Computed values

Formula, Space group, Theory, Remark, Result
Ta3Zr3VBi2, "P-62m, no. 189", SOGGA, -, volume of the unit cell 181.1 Å³; number of atoms in the cell 9
TiCr2Sn6, "C222, no. 21", PBE, doubtful, volume of the unit cell (Z = 2) 381.2 Å³
La4AsP2S, "Imma, no. 74", r2SCAN+rVV10, -, volume of the unit cell (Z = 4) 880.0 Å³
VS, P-6m2, SCAN, -, volume of the unit cell (Z = 1) 26.08 Å³; volume per atom 13.04 Å³
HfRu2Cd, "P4/mmm, no. 123", PBEsol, -, volume of the unit cell 64.25 Å³; number of formula units Z 1
LiOsF6, "R-3, no. 148", r2SCAN, -, volume of the unit cell (hexagonal axes) 300.7 Å³; number of formula units Z 3; volume per atom 12.53 Å³
Mo2RhCo5, "Amm2, no. 38", PET-OMat-S (machine-learned potential), -, volume of the unit cell (Z = 2) 192.2 Å³
UNpWB6, Pbam, r2SCAN, -, volume of the unit cell (Z = 4) 391.3 Å³; volume per atom 10.87 Å³